Formula & Symmetry & System & Method & Remark & Result \\
\hline
orthorhombic RbSm2CuSe4 & Cmcm & - & r2SCAN+rVV10 & - & magnitude of the Cu quadrupole coupling constant 12.8 MHz; frequency of the uppermost Cu NQR line 7.30 MHz \\
glassy O66.67Si16.67Zr16.67 & - & H in an interstitial position (H(i)), mean over sites, Fermi level at the valence band's top, against H2 molecules & HSE06 & this method failed its lab check; a learned potential made the glass & defect formation energy (q = +1) -3.57 eV; defect formation energy (q = -1) 4.90 eV \\
BaAlUO5 & C2/c & - & r2SCAN+U shifted to the HSE06 gap & - & index of refraction at 589 nm along a principal axis tilted 15° from a 1.88; refractive index along the b axis at 589 nm 1.91; refractive index (589 nm, 39° from c) 1.92 \\
monoclinic K2PdRh2O6 & C2/m & - & HSE06 & - & calculated Eg (direct) 2.46 eV; calculated fundamental gap including spin–orbit effects 2.29 eV \\